Computed values

Calculations on N on Se's site in Cu6SnWSe8 (space group F-43m) (site 16e at 0.88 0.88 0.88, in the growth that favours it most) with r2SCAN with HSE06 band edges yield a ΔEf(q = 0) with the Fermi energy at the VBM of 2.41 eV and a ΔEf(q = -1) with the Fermi energy at the VBM of 2.55 eV.
With r2SCAN meta-GGA, we obtain for tetragonal Ba₄Sr₃Zn (space group P4/mmm) a Fermi-level density of states of 0.71 per eV per atom.
With r2SCAN+U shifted to the HSE06 gap, we obtain for triclinic ZnCoO₃ (space group P1̄) a refractive index at 589 nm at 20° to the c axis of 2.90, a refractive index at 589 nm for light polarized at 61° to b of 3.19 and a n(589 nm) at 23° from the a axis of 3.31.
With r2SCAN+rVV10, we obtain for monoclinic Cs₃LaNp₂Se₆ (space group C2/m) a ΔHf of -1.9 eV per atom.
Calculations on the point defect Fe_{In} (next to 4 Bi and 2 Te) in tetragonal In₃BiTe₂ (space group I4/mmm) (1 out of 15) with DFT (PBEsol) yield an electronic density of states near the Fermi level (within about 0.4 eV) of 0.454 states/eV per atom, a spin polarization near EF of -8.32 %, a total magnetic moment per cell of 1.323 μ_B and a maximum spin magnetic moment on a single atom of 1.504 μ_B.
Calculations on BaTiP2 (space group R-3m) with PET-OMat-S (machine-learned potential) yield a ΔHf of -0.9 eV per atom.
Calculations on monoclinic Ti₆MnGa₃ (space group P2₁/m) with r2SCAN meta-GGA yield a per-atom electron population of the occupied Ga(4p) states of 2.6 and a centroid of the occupied Ga 4p PDOS (EF = 0) of -2.79 eV.
With DFT (PBEsol), we obtain for a (100) slab of orthorhombic SrZn₃ (space group Pmmn) (t_film = 4.3 Å) a surface energy γ of 0.9 J/m2.
With r2SCAN meta-GGA, we obtain for tetragonal K₃Cd₁₆ (space group P4/nnc) a mean Bader effective charge QB of K of 0.74 e and a mean Bader effective charge QB of Cd of -0.14 e.
With r2SCAN+rVV10, we obtain for monoclinic MgBr₂·2H₂O (space group C2/m) an energy offset between the first and second valence bands of 0.08 eV.
With r2SCAN meta-GGA, we obtain for tetragonal LaNbRuGe₂ (space group I4̄m2) a lanthanum electric field gradient (Vzz) of -9.07 ×10²¹ V/m², a La-site field-gradient asymmetry parameter of 0.00, a size of the La NMR quadrupolar coupling CQ of 45.2 MHz, a maximum lanthanum nuclear quadrupole resonance (NQR) frequency of 9.69 MHz, a niobium electric field gradient (Vzz) of 2.59 ×10²¹ V/m² and a Nb-site field-gradient asymmetry parameter of 0.00.
With r2SCAN meta-GGA, we obtain for tetragonal Ca₂AgIn₇ (space group P4̄m2) an imaginary part of the interband dielectric function at 3 eV of 14 and an imaginary part of the interband dielectric function at 5 eV of 3.6.
With r2SCAN meta-GGA, we obtain for rhombohedral Nb₄SiSe₈ (space group R3m) a specific isochoric heat capacity cv at T = 298 K of 0.291 J/(g K).
Calculations on tetragonal Ta₂Ga (space group I4/mmm) with LAK yield an electronic density of states near the Fermi level (within about 0.2 eV) of 0.872 states/eV per atom and an avg. Fermi velocity vF of 3.052 10⁵ m/s.
With r2SCAN+rVV10, we obtain for CsYTiS4 (space group P21/m) a calculated min. direct gap of 2.45 eV.
With r2SCAN meta-GGA, we obtain for tetragonal CrMn₃Pd₁₂ (space group P4/mmm) a total magnetic moment per atom of 0.0 μ_B/atom.
Calculations on La4SnPTe2 (space group P2/m) with r2SCAN+rVV10 yield a Te 5p partial density of states at the Fermi level per eV per Te atom of 0.058.
Calculations on CuW2O6 (space group Amm2) with r2SCAN meta-GGA yield a density of 7.16 g/cc, an energy relative to competing phases of 48 meV per atom, a cohesion energy of 6.11 eV per atom and a DOS at EF of 0.09 per eV per atom.
Calculations on triclinic MnInF₆ (space group P1̄) with HSE06 hybrid DFT yield a largest magnitude of the magnetisation integrated over one Mn-centred atomic sphere of 3.31 μ_B.
Calculations on amorphous 61.7SiO₂·13B₂O₃·10.5La₂O₃·14.8SrO with r2SCAN+rVV10 (remark: a learned potential made the glass) yield a cv (harmonic, 500 K) of 0.699 J/(g K) and a cv (harmonic, 600 K) of 0.740 J/(g K).
Calculations on tetragonal BaAg₂SiSe₄ (space group I4̄2m) with r2SCAN meta-GGA yield a no of 2.653 and a refractive index for light polarized along the c axis of 2.412.
Calculations on the point defect C_{N} in orthorhombic Ge₂ON₂ (space group Cmc2₁) (at the chemical potentials of the host's decomposition phases) with r2SCAN with HSE06 band edges (remark: further charges may be stable) yield a defect formation energy with EF halfway between the VBM and CBM of 2.50 eV.
With r2SCAN meta-GGA, we obtain for monoclinic Na₃TcN₃ (space group P2₁/c) a ΔHf of -0.4 eV per atom.
With r2SCAN meta-GGA, we obtain for TaNiPt2 (space group I4/mmm) a total magnetic moment per atom of 0.0 μ_B/atom.
With DFT (PBEsol), we obtain for hexagonal YC (space group P6̄m2) a calculated band gap of 0.0 eV.
With r2SCAN meta-GGA, we obtain for orthorhombic GdAlNb₂O₆ (space group Ima2) a volume per atom of 12 Å³ per atom.
With r2SCAN meta-GGA, we obtain for cubic AgInGaBi (space group F4̄3m) a R at λ = 450 nm of 83 %, a R at λ = 550 nm of 83 %, a R at λ = 633 nm of 81 % and a R at λ = 650 nm of 81 %.
With r2SCAN meta-GGA, we obtain for tetragonal Sc₄Ag₃Sn (space group P4/mmm) an imaginary part of the interband dielectric function at 0.5 eV of 64, an imaginary part of the interband dielectric function at 0.75 eV of 24, an imaginary part of the interband dielectric function at 1 eV of 19, an imaginary part of the interband dielectric function at 1.25 eV of 20, an imaginary part of the interband dielectric function at 1.5 eV of 15 and an imaginary part of the interband dielectric function at 2 eV of 12.
With r2SCAN meta-GGA, we obtain for MoPt2-type VPt2 (space group Immm) a total magnetic moment per atom of 0.0 μ_B/atom.
With r2SCAN meta-GGA, we obtain for rhombohedral Na₂AgPbF₆ (space group R3) a ρλ along the worst axis of 44.0 ×10⁻¹⁶ Ω m².
Calculations on amorphous 55.7SiO₂·41.2MgO·3.1B₂O₃ with r2SCAN+rVV10 (remark: a learned potential made the glass) yield a cv (harmonic, 100 K) of 0.282 J/(g K), a cv (harmonic, 150 K) of 0.453 J/(g K), a cv (harmonic, 200 K) of 0.595 J/(g K), a cv (harmonic, 250 K) of 0.708 J/(g K), a cv (harmonic, 300 K) of 0.801 J/(g K) and a cv (harmonic, 400 K) of 0.935 J/(g K).
With r2SCAN meta-GGA, we obtain for tetragonal YbNi₂B₂C (space group I4/mmm) a DOS(EF) (with SOC) of 0.76 per eV per atom.